Calculated properties

Calculations on ordered Mg0.2Zn0.8Se in I-4 (temperature: 300) with r²SCAN+rVV10 yield a κL along the highest-κ direction at room temperature (r2SCAN, BTE) of 13.72 W/mK, an isotope-pure κph at room temperature, averaged over directions (BTE, r2SCAN) of 13.89 W/mK, a 4-phonon to total scattering rate ratio for heat-carrying modes (phonon BTE, r2SCAN, 300 K) of 13.6 %, a phonon mean free path at 50% cumulative lattice thermal conductivity at room temperature (BTE, r2SCAN) of 232.1 nm, a lattice thermal conductivity κa at room temperature from r2SCAN BTE calculations of 13.72 W/mK and a κph(300 K) parallel to b from the Peierls–Boltzmann equation at the r²SCAN level of 13.72 W/mK.